First-principles data

crystal & symmetry & system & theory & remark & result \\
\hline
HfO₂ (010) [Pbca]/hexagonal Ru (101̄1) & - & - & r2SCAN+rVV10 & this method missed its lab check & out-of-plane static permittivity of the film's bulk crystal 22.4; bulk ε∞,zz of the film material (z along the film normal) 4.88 \\
Ba₂F₆ORu & #9 & - & DFT (r2SCAN) & - & pressure derivative of the band gap 13.2 meV/GPa; calculated change in band gap per unit volumetric strain -0.81 eV; calculated logarithmic volume derivative of the minimum direct bandgap -0.77 eV; B 61.4 GPa \\
Mo(S₀.₉₃₉₅Te₀.₀₆₀₅)₂ & #160 & random alloy & r2SCAN+rVV10 & - & ΔH_mix 7.5 meV/atom; interaction parameter Ω 0.198 eV per shared site; mass density 5.10 g/cc; excess volume over the linear Vegard interpolation between end members 1.0 % \\
Ba₃CrO₆ & #36 & - & HSE06 + spin-orbit coupling & The electrons are so heavy that they may hop rather than move in bands, which the calculation assumes & intrinsic Seebeck coefficient along the a axis at 900 K -1036 μV K⁻¹; undoped b-axis Seebeck coefficient at 900 K -1089 μV K⁻¹; c-axis Seebeck coefficient αc (undoped, T = 900 K) 1054 μV K⁻¹ \\
TaNb3As2P2 & Cm & +0.75% biaxial strain in the (001) plane & DFT (r2SCAN) & - & atomic volume 16.8 Å³ per atom \\
CrIO₆Pb & #149 & - & r2SCAN shifted to the HSE06 gap & - & ordinary refractive index at 589 nm 2.17; c-axis refractive index at 589 nm 2.09 \\
Ti3Ir2Au3 & P-62m & 193Ir Mössbauer spectrum & DFT (r2SCAN) & - & isomer shift at Ir nuclei with respect to a metallic Ir absorber 1.61 mm/s \\
Mo₈O₂₁ & #7 & - & r2SCAN+U & - & enthalpy of formation -1.87 eV atom⁻¹ \\
kapellasite (Cl₂Cu₃H₆O₆Zn) & - & - & r2SCAN + spin-orbit coupling & - & spin-only magnetisation 0.18 T \\
Na2BiCrF8 & Cmmm & - & r2SCAN+U & - & onset of opposite-spin states below the top of the valence band 0.77 eV; E_CBM(opposite spin) − E_CBM 0.50 eV \\
HfMgPt₄Si₂ & #38 & - & DFT (r2SCAN) & - & modulus of elasticity in shear 68.9 GPa; E-modulus 185 GPa; transverse contraction ratio 0.34; mass density 13.7 g/cc; B 190 GPa; elastic anisotropy (universal index) 1.3 \\
AgCaFSe & #129 & - & DFT (r2SCAN) & - & closest Ca–F contact distance 2.36 Å; closest Ag–Se contact distance 2.78 Å \\